Simulation summary

Rh₆ScGeP₃ (P6̄); r2SCAN meta-GGA; unscreened Drude plasma energy 2.20 eV; minimum unscreened plasma energy over polarizations 1.66 eV; position of the lowest plasmon resonance 21.80 eV; solar absorptance αs (opaque) 47 %; daylight transmittance of a 10 nm film 21 %; spectral width of the hyperbolic regime 0.00 eV
Bi₄Au₄Ba (P4₂/nmc); r²SCAN+rVV10; unscreened Drude plasma energy 3.34 eV; minimum unscreened plasma energy over polarizations 2.77 eV; position of the lowest plasmon resonance 10.30 eV; −ε1/ε2 at 633 nm 0.08; solar absorptance αs (opaque) 39 %; daylight transmittance of a 10 nm film 16 %